According to lab measurements, CaCoO3 (cubic perovskite, Pm-3m, Z = 1) has a unit-cell volume of 52.06 Å³.